Simulation summary

PtCu5Ga2 [Pbam, orthorhombic] by r2SCAN → width of hyperbolic range 0.00 eV, mean interband ε2 from 800 to 2500 nm 46